Simulation summary

## CsNaAuBi in Ama2
r2SCAN results
density: 5.969 g/cm³
mean distance to the nearest neighbour: 3.053 Å
lattice constant a: 6.290 Å
lattice constant b: 7.756 Å
lattice constant c: 12.81 Å
mean distance from the Na site to its 2 nearest neighbours: 3.057 Å

## Sr3Mg3Hg8 in Immm
r2SCAN results
density: 8.86 g/cm³
energy above competing phases: 14 meV/atom
cohesive energy: 1.44 eV/atom
states at Fermi level: 0.44 per eV per atom